Simulation summary

Task: estimate the HSE06 hybrid DFT result for CsCrAs2S7 (space group C2, #5) (remark: not the ground state).
Answer: unit cell volume 632.5 Å³ and number of atoms in the cell 22

Task: estimate the SevenNet-l3i5 (machine-learned potential) result for VCoSi (space group F-43m, #216).
Answer: unit cell volume 161.7 Å³, number of atoms in the cell 12 and volume per atom 13.47 Å³

Task: estimate the r2SCAN+U result for LiNiRuO4 (space group Imma).
Answer: unit cell volume 297.6 Å³ and number of atoms in the cell 28

Q: What does r2SCAN meta-GGA give for D022 tantalum trialuminide (space group I4/mmm, #139)?
A: The unit cell volume (8 atoms) is 125.5 Å³.

Task: estimate the PET-OMat-S (machine-learned potential) result for Ag4SrSe2I2 (space group P4/mmm, #123).
Answer: cell volume (9 atoms) 282.7 Å³

Task: estimate the DFT (PBEsol) result for CaIrO3-type magnesium metagermanate.
Answer: conventional cell volume (Z = 4) 183.3 Å³

Q: What does DFT-LDA give for ScSbSe2S (space group Pm, #6)?
A: The cell volume (Z = 2) is 236.9 Å³.

Task: estimate the HSE06 hybrid DFT result for SrNb2O4 (space group Pbcm).
Answer: unit cell volume 372.4 Å³ and number of formula units Z 4

Q: What does r2SCAN+U give for Sr2Ti2O5 (space group Cmmm, #65)?
A: The unit cell volume is 238.3 Å³, the number of atoms in the cell is 18 and the volume per atom is 13.24 Å³.

Q: What does r2SCAN meta-GGA give for NbZn (space group P21/m, #11)?
A: The cell volume (4 atoms) is 63.85 Å³.

Q: What does r2SCAN meta-GGA give for Lu2Pd2Ge (space group Immm, #71)?
A: The cell volume is 195.0 Å³ and the number of atoms in the cell is 10.

Q: What does HSE06 hybrid DFT give for Hf3Zr2VN6 (space group P3m1, #156)?
A: The unit-cell volume (Z = 1) is 134.1 Å³.

Task: estimate the DFT (PBEsol) result for ordered InP0.2As0.8 (space group R3m, #160).
Answer: unit cell volume (hexagonal axes) 830.3 Å³ and number of atoms in the cell 30

Task: estimate the r2SCAN meta-GGA result for La6IrRhO14 (space group C2/m, #12) (remark: doubtful).
Answer: unit cell volume (Z = 2) 637.1 Å³

Q: What does r2SCAN+rVV10 give for In2BiTe (space group P4/mmm)?
A: The cell volume (4 atoms) is 119.2 Å³.

Task: estimate the r2SCAN meta-GGA result for AcRhSi3 (space group I4mm).
Answer: conventional cell volume 189.1 Å³, number of formula units Z 2 and volume per atom 18.91 Å³

Task: estimate the r2SCAN+U result for NaMnPuCl6 (space group P-31c, #163).
Answer: unit cell volume 484.9 Å³, number of formula units Z 2 and volume per atom 26.94 Å³

Task: estimate the DFT (PBEsol) result for WPtCu (space group I4mm, #107).
Answer: unit cell volume 84.07 Å³ and number of atoms in the cell 6

Q: What does r2SCAN+rVV10 give for CaCr2Te4 (space group Fd-3m, #227)?
A: The volume of the unit cell (Z = 8) is 1706 Å³.

Q: What does r2SCAN+rVV10 give for chalcopyrite silver indium selenide?
A: The unit cell volume is 441.6 Å³ and the number of atoms in the cell is 16.

Q: What does PET-OMat-S (machine-learned potential) give for RhAsS (space group P213, #198)?
A: The volume of the unit cell is 198.5 Å³, the number of atoms in the cell is 12 and the volume per atom is 16.54 Å³.

Q: What does DFT (PBEsol) give for barium zirconium sulfide (BaZrS3) (space group P3m1, #156)?
A: The volume of the unit cell (5 atoms) is 123.8 Å³.

Task: estimate the MACE-MPA-0 (machine-learned potential) result for Pd4Cd2Ag3 (space group Immm).
Answer: unit cell volume 309.6 Å³ and number of formula units Z 2

Task: estimate the r2SCAN meta-GGA result for Zr2AlN (space group R-3m).
Answer: unit-cell volume (hexagonal axes, Z = 3) 197.0 Å³ and volume per atom 16.41 Å³

Q: What does MACE-MPA-0 (machine-learned potential) give for LiHNb2O6 (space group R3, #146)?
A: The conventional cell volume (hexagonal axes) is 309.0 Å³ and the number of atoms in the cell is 30.

Task: estimate the r2SCAN meta-GGA result for LuIn (space group P4/mmm).
Answer: volume of the conventional unit cell (2 atoms) 49.15 Å³

Q: What does r2SCAN meta-GGA give for FrHgCu2S2 (space group C2/m)?
A: The cell volume V (Z = 2) is 353.2 Å³.

Q: What does rev-vdW-DF2 give for B3 beryllium selenide?
A: The unit cell volume (Z = 4) is 137.7 Å³.

Task: estimate the DFT (PBE) result for In2GaAs3 (space group Imm2, #44).
Answer: volume of the conventional unit cell 330.0 Å³ and number of atoms in the cell 12

Task: estimate the r2SCAN meta-GGA result for Ag3Te (space group Pm-3m, #221).
Answer: volume of the unit cell (4 atoms) 80.47 Å³

Q: What does DFT (PBEsol) give for Cu3S2 (space group R32)?
A: The unit cell volume (hexagonal axes, Z = 3) is 218.8 Å³ and the volume per atom is 14.58 Å³.

Task: estimate the DFT (PBEsol) result for ThFePb (space group P-62m, #189).
Answer: cell volume V 192.6 Å³ and number of formula units Z 3